DFT results

Crystal, Space group, Case, Method, Remark, Surface EA [eV]
Sr2ZnO3, Pnma, "(101) surface, ending in Sr over 2 O and Sr, from the bulk band edges", HSE06, -, -0.94
Sr2Sn, Pnma, "(001) surface plane, film thickness 20.0 Å", GGA-PBEsol, -, 2.40
α-Bi2O3, -, "(11-1) surface plane, O termination above Bi, Bi, O and BiO2, from the bulk band edges", HSE06, -, 2.23
BaPr2MnS5, I4/mcm, "(102) surface, ending in Pr over S, from the bulk band edges", HSE06, 4f levels left out, 3.29
MgNb2O4, Pbcm, "(110) surface plane, Nb2O termination above 3 O, from the bulk band edges", HSE06, -, 2.08
SrZnSbF, P4/nmm, "(101) surface plane, Sb termination above ZnF, from the bulk band edges", r²SCAN, -, 4.04
Co2Se3, R-3c, "(0001) surface, 7.7 Å film", HSE06, doubtful, 5.43
AgGaGeSe4, I-4, "(001) surface plane, Ge termination above 2 Se, from the bulk band edges", r2SCAN+rVV10, -, 4.06